Calculations on NaAgBr₂ (R3̄m) with PBE+D3 yield a cell volume V (hexagonal axes, 12 atoms) of 304.6 Å³.
With PET-OMat-S (machine-learned potential), we obtain for Li₃Ti₂Hf (P4/mmm) a cell volume V (6 atoms) of 100.9 Å³.
Calculations on GaIn₅P₆ (P3m1) with r2SCAN yield a cell volume V of 298.1 Å³, a number of formula units Z of 1 and a volume per atom of 24.85 Å³.
Calculations on Sc₃SiSe₂ (C2/m) with r2SCAN yield a cell volume V (24 atoms) of 493.4 Å³.
With MACE-MPA-0 (machine-learned potential), we obtain for Hg₂Zn₃MgS₆ (P1) a cell volume V (Z = 1) of 272.7 Å³.
With PBEsol, we obtain for Ni₇Mo (P6̄m2) a cell volume V of 87.35 Å³ and a number of atoms in the cell of 8.
Calculations on BiBa₂SbSe₅ (Cmc2₁) with r2SCAN+rVV10 yield a cell volume V (36 atoms) of 1117 Å³ and a volume per atom of 31.03 Å³.
With r2SCAN+rVV10, we obtain for Hf₅Ca₄N₈ (P3̄m1) a cell volume V of 231.5 Å³ and a number of atoms in the cell of 17.
Calculations on SrAuSi3 (Fmm2) with r2SCAN yield a cell volume V of 388.2 Å³ and a number of atoms in the cell of 20.
With r2SCAN+rVV10, we obtain for ZrPb₃O₅ (I4mm) a cell volume V (18 atoms) of 316.3 Å³.
With r2SCAN+rVV10, we obtain for Au₃SbSe₄ (Pm3̄m) a cell volume V of 168.8 Å³ and a number of formula units Z of 1.
Calculations on IrScSi₃ (I4mm) with optB86b-vdW+U yield a cell volume V of 163.5 Å³, a number of atoms in the cell of 10 and a volume per atom of 16.35 Å³.